{"formula": "KO4Se", "sg": "#2", "xc": "mBEEF", "cell volume V (12 atoms) [Å³]": 211.9, "volume per atom [Å³]": 17.66}